BaPtAuAs₂ (P4/nmm, no. 129)
functional: DFT-r2SCAN
volume: 21.9 Å³/atom

Gd₃ONTe₂ (Pnma, no. 62)
functional: DFT-r2SCAN
volume: 24.0 Å³/atom

TiIrGa₅ (P4/mmm, no. 123)
functional: DFT-PBEsol
volume: 16.0 Å³/atom

SeP₂O₆F₂ (P-3, no. 147)
functional: rVV10
volume: 13.3 Å³/atom